ZrHfSe$_{4}$ in P2$_{1}$/m, no. 11 by DFT (PBE) → unit cell volume 283.0 Å³, number of formula units Z 2
CoCa$_{2}$O$_{3}$ in Immm, no. 71 by rigid-ion Morse (force field) (remark: doubtful: it relaxed to a cell whose proportions differ from the given one's by over 8%) → unit cell volume (Z = 2) 153.2 Å³
GaIn$_{8}$Mg$_{6}$ in R$\bar{3}$, no. 148 by DFT (r2SCAN) → unit cell volume (hexagonal axes, 45 atoms) 1106 Å³, volume per atom 24.57 Å³
Sn$_{3}$VSSe$_{7}$ in P3m1, no. 156 by rVV10 → unit cell volume 301.1 Å³, number of formula units Z 1, volume per atom 25.09 Å³
nickel in Im$\bar{3}$m, no. 229 by DFT-LDA (remark: doubtful) → unit cell volume (2 atoms) 20.15 Å³
InBaGeH in P3m1, no. 156 by DFT (r2SCAN) → unit cell volume (Z = 1) 95.80 Å³
Ba$_{7}$Sb$_{3}$N$_{2}$ in I4/mmm, no. 139 by DFT (PBEsol) → unit cell volume (24 atoms) 813.1 Å³
NbSrO$_{3}$ in C222$_{1}$, no. 20 by DFT (r2SCAN) → unit cell volume 548.4 Å³, number of atoms in the cell 40
Pt2CuGa in P4/mmm by TPSS → unit cell volume 56.17 Å³, number of formula units Z 1
BaNi3Cu2 in P6/mmm by TM → unit cell volume 89.68 Å³, number of atoms in the cell 6
RhMnSi in P$\bar{6}$2m, no. 189 by DFT (r2SCAN) → unit cell volume (9 atoms) 124.3 Å³, volume per atom 13.81 Å³
SrBaAsBr in R3m, no. 160 by PET-MAD-S 1.6 (machine-learned potential) → unit cell volume (hexagonal axes) 431.2 Å³, number of atoms in the cell 12
Pb$_{5}$Li$_{2}$Cl$_{12}$ in C2/m, no. 12 by r²SCAN+rVV10 → unit cell volume 1025 Å³, number of atoms in the cell 38
Mg2MnPBr3 in P3m1 by r²SCAN+rVV10 → unit cell volume 327.9 Å³, number of formula units Z 2, volume per atom 23.42 Å³
Ce3FeN (cerium iron nitride) in Pm-3m, No. 221 by MACE-MPA-0 (machine-learned potential) (remark: not the ground state) → unit cell volume 112.0 Å³, number of atoms in the cell 5
RbSn2PCl6 in P4/mmm by MACE-MPA-0 (machine-learned potential) → unit cell volume (Z = 1) 326.0 Å³
FeV2InN in P4/mmm by PET-OMat-S (machine-learned potential) → unit cell volume 63.43 Å³, number of formula units Z 1
rock-salt zinc sulfide in Fm$\bar{3}$m, no. 225 by PET-MAD-S 1.6 (machine-learned potential) → unit cell volume (Z = 4) 129.6 Å³
palladium monosilicide in Pm$\bar{3}$m, no. 221 by LAK → unit cell volume (Z = 1) 29.04 Å³
vanadium nitride in Fm$\bar{3}$m, no. 225 by DFT (r2SCAN) → unit cell volume (8 atoms) 68.90 Å³
PtZrSi$_{2}$ in Cmcm, no. 63 by DFT (PBEsol) → unit cell volume (Z = 4) 259.0 Å³
dilead molybdate in C2/m, no. 12 by DFT (PBE) → unit cell volume (Z = 4) 594.6 Å³
NiPd$_{6}$Co$_{2}$ in Fmmm, no. 69 by PET-OMat-S (machine-learned potential) → unit cell volume (Z = 4) 501.9 Å³, volume per atom 13.94 Å³
Ga$_{3}$CuBa in I4mm, no. 107 by DFT (PBEsol) → unit cell volume 206.1 Å³, number of formula units Z 2, volume per atom 20.61 Å³
Be$_{2}$Zn$_{3}$S$_{4}$Se in I$\bar{4}$m2, no. 119 by DFT (r2SCAN) → unit cell volume (Z = 2) 360.3 Å³
InCuPd$_{4}$ in C2/m, no. 12 by DFT (r2SCAN) → unit cell volume 181.7 Å³, number of atoms in the cell 12, volume per atom 15.14 Å³
Ni$_{5}$Ru$_{3}$Ge$_{2}$Si$_{2}$ in P3m1, no. 156 by DFT (PBEsol) → unit cell volume 142.7 Å³, number of formula units Z 1
Sc$_{6}$C$_{3}$S in P2$_{1}$/m, no. 11 by DFT (r2SCAN) → unit cell volume 331.0 Å³, number of formula units Z 2
GaZn$_{2}$AgO$_{4}$ in C2, no. 5 by DFT (PBEsol) (remark: doubtful: it relaxed to a cell whose proportions differ from the given one's by over 8%) → unit cell volume 201.4 Å³, number of formula units Z 2, volume per atom 12.58 Å³
Pb2Mg3S4Se in Imm2 by DFT (PBE) → unit cell volume 581.6 Å³, number of atoms in the cell 20
C15 W$_{2}$Zr by DFT (r2SCAN) → unit cell volume (Z = 8) 444.2 Å³
TiMoBe4 in P-3m1 by DFT (r2SCAN) → unit cell volume (12 atoms) 128.3 Å³